1. cubic sodium tungstate: PBE volume of the conventional unit cell 791.7 Å³, number of atoms in the cell 56
2. stishovite (silica) (space group P42/mnm): r²SCAN volume of the conventional unit cell 46.74 Å³, number of atoms in the cell 6